DFT (PBEsol) predicts that MnFe3PtNi (Pmm2) (at 2.5 GPa) (remark: doubtful) has a net magnetic moment μ of 0.9 Bohr magnetons per atom.